rhombohedral As1 B1 Ga1 P1 (R3m, No. 160), (0001) biaxial strain, ε = -1.2% by DFT-r2SCAN (remark: without LO-TO splitting) → highest zone-center phonon 718 cm⁻¹
BaO (F-43m) by MACE-MPA-0 (machine-learned potential) → bulk modulus 51 GPa; vs experiment: BaO (rock salt, Fm-3m): bulk modulus = 73.97 GPa (296 K, adiabatic, Hill average of single-crystal constants, ultrasonic pulse)